First-principles data

SrMnNpO5 (P-1) was studied in r²SCAN+U, where its local magnetic moment on Mn equals 3.93 μ_B. Within r²SCAN+U+rVV10, MnTl₂Br₅ (P4/mmm, #123) is found to have a local magnetic moment on Mn of 4.08 μ_B. SnCo₃O₈ (P6₃mc, #186) was studied in r²SCAN+U, where its local magnetic moment on Co equals 0.94 μ_B. Cs₂CoF₆ (caesium hexafluorocobaltate(IV)) (Fm3̄m, #225) was studied in r²SCAN+U, where its local magnetic moment on Co equals 0.91 μ_B. Within r²SCAN+U+rVV10, VNaBr₄ (P1̄, #2) is found to have a local magnetic moment on V of 1.88 μ_B. Within DFT-r2SCAN, TaCoAl (P-62m) is found to have a local magnetic moment on Ta of 0.05 μ_B.